{"compound": "Sc3Pd12Sn", "space_group": "P4/mmm", "method": "DFT-r2SCAN", "number of 3d electrons per scandium atom in filled states": 1.7, "E_F-referenced center of mass of the occupied Sc 3d partial DOS [eV]": -2.55, "number of 4d electrons per palladium atom in filled states": 9.3, "E_F-referenced center of mass of the occupied Pd 4d partial DOS [eV]": -2.71, "number of 5s electrons per tin atom in filled states": 1.4, "E_F-referenced center of mass of the occupied Sn 5s partial DOS [eV]": -7.45}
{"compound": "amorphous IGZO (In:Zn:Ga = 58:37:5)", "method": "r2SCAN+rVV10", "remark": "a learned potential made the glass", "gravimetric density [g/cm3]": 6.501, "elastic modulus (E) [GPa]": 108.606, "average coordination number of the cations": 5.100, "avg. bond length [Å]": 2.101, "formation energy relative to the pure elements [eV per atom]": -1.715}
{"compound": "Zr5Ru3", "space_group": "P4/mmm", "method": "DFT-r2SCAN", "average QTAIM atomic volume of Zr [Å3]": 15.9, "average QTAIM atomic volume of Ru [Å3]": 22.7}
{"compound": "InGa3P2As2", "space_group": "Cm", "system": "(010) surface, 6.0 Å film", "method": "DFT-PBEsol", "computed lowest direct band-gap energy E_dir [eV]": 0.599}
{"compound": "YInTe3", "space_group": "Ama2", "method": "r2SCAN+rVV10", "energy separation to the next conduction band at the CBM [eV]": 0.49, "smallest energy separation to the next band among states near the valence band maximum [eV]": 0.10, "m_h* along the lightest direction [m₀]": 0.20, "effective hole mass m_h* along the direction of largest mass [m₀]": 1.36, "depth of the highest opposite-spin valence state below the valence band maximum [eV]": 0.00, "splitting between the top two valence bands at the VBM [eV]": 0.18}
{"compound": "AgCu2PS4", "space_group": "I-42m", "system": "(101) surface plane, terminated by a half layer of Ag, with S beneath, from the bulk band edges", "method": "DFT-HSE06", "surface ionization potential [eV]": 5.57}
{"compound": "antiperovskite Ca3SnO", "space_group": "Pm-3m", "system": "B-for-O substitution", "method": "r2SCAN, against HSE06's band edges", "acceptor CTL w.r.t. VBM [eV]": 0.16, "depth of the defect's deepest level from the nearer band edge [eV]": 0.16}
{"compound": "Nb2WCo5Ni4", "space_group": "Pmm2", "method": "DFT-PBEsol", "total magnetic moment per atom [μB/atom]": 0.01}
{"compound": "MnPd5Au6", "space_group": "Cmmm", "method": "DFT-r2SCAN", "Mn 3d projected DOS at the Fermi level (states/eV per Mn atom)": 0.11, "Pd 4d projected DOS at the Fermi level (states/eV per Pd atom)": 0.42, "Au 5d projected DOS at the Fermi level (states/eV per Au atom)": 0.11}
{"compound": "La9InSn2", "space_group": "P4/mmm", "method": "DFT-r2SCAN", "number of 5d electrons per lanthanum atom in filled states": 2.3, "E_F-referenced center of mass of the occupied La 5d partial DOS [eV]": -1.17, "number of 4f electrons per lanthanum atom in filled states": 0.1, "E_F-referenced center of mass of the occupied La 4f partial DOS [eV]": -0.85, "number of 5s electrons per indium atom in filled states": 1.2, "E_F-referenced center of mass of the occupied In 5s partial DOS [eV]": -5.20}
{"compound": "SnP2Se6", "space_group": "R3", "method": "r2SCAN+rVV10", "modulus of rigidity [GPa]": 15, "elastic modulus (E) [GPa]": 37}
{"compound": "Sb8S9", "space_group": "R-3m", "system": "-0.8% uniaxial strain along [1-100]", "method": "rev-vdW-DF2", "atomic volume [Å³/atom]": 25.0}
{"compound": "B2 ScAg", "space_group": "Pm-3m", "method": "DFT-r2SCAN", "remark": "metallic, and in good metals electrons carry most of the heat", "electronic thermal conductivity from the Wiedemann–Franz law at room temperature [W m⁻¹ K⁻¹]": 36, "bulk/shear modulus ratio": 2.64, "longitudinal elastic wave velocity (v_l) [km s⁻¹]": 4.59, "transverse speed of sound [km s⁻¹]": 2.30, "average sound speed v_avg [km s⁻¹]": 2.58, "T_Debye [K]": 284, "minimum lattice thermal conductivity [W m⁻¹ K⁻¹]": 0.70}
{"compound": "Mg3Nb6O11", "space_group": "P-3m1", "method": "GW (G0W0 from r2SCAN)", "computed largest gap near E_F [eV]": 1.175, "computed gap between the highest occupied and lowest unoccupied levels [eV]": 1.175}
{"compound": "Ca3Mg2Al", "space_group": "P4/mmm", "method": "DFT-r2SCAN", "DOS(E_F) [per eV per atom]": 0.63}
{"compound": "CaZnNiF6", "space_group": "P4_2nm", "method": "r2SCAN+U and HSE06", "second-order elastic constant C11 [GPa]": 121, "second-order elastic constant C12 [GPa]": 95.2, "second-order elastic constant C13 [GPa]": 78.2, "second-order elastic constant C33 [GPa]": 180, "second-order elastic constant C44 [GPa]": 28.1, "second-order elastic constant C66 [GPa]": 83.2}